Q: What does r2SCAN+D3(BJ) give for SnPtS2Se2 (space group P2/m)?
A: The unit-cell volume (6 atoms) is 135.3 Å³.

Q: What does SevenNet-l3i5 (machine-learned potential) give for CoIr (space group #166) (remark: not the ground state)?
A: The cell volume (hexagonal axes) is 76.32 Å³, the number of atoms in the cell is 6 and the volume per atom is 12.72 Å³.

Task: estimate the GGA-PBEsol result for Al4Au8CaSr3 (space group #44).
Answer: unit cell volume 718.9 Å³, number of formula units Z 2 and volume per atom 22.46 Å³

Q: What does GGA-PBEsol give for oxide argyrodite Li6PO5Br?
A: The unit-cell volume is 565.5 Å³ and the number of formula units Z is 4.

Task: estimate the HSE result for Ca3MgS4 (space group Cmmm).
Answer: unit-cell volume 347.9 Å³ and number of atoms in the cell 16

Task: estimate the r2SCAN+D4 result for BiCl3 (space group P6322).
Answer: unit-cell volume 232.3 Å³, number of formula units Z 2 and volume per atom 29.04 Å³

Q: What does SOGGA give for Fe2P (space group #140)?
A: The unit cell volume (12 atoms) is 126.9 Å³.

Task: estimate the r²SCAN result for NiTaAs2 (space group #62).
Answer: volume of the conventional unit cell (16 atoms) 245.8 Å³ and volume per atom 15.36 Å³